Simulation summary

Q: What does isotropic Eliashberg theory in r2SCAN give for ScTc4Zr (F-43m) (spin-orbit: if heavy)?
A: The r2SCAN-based isotropic Migdal–Eliashberg critical temperature corrected for spin-orbit interaction where applicable is 19.8 K.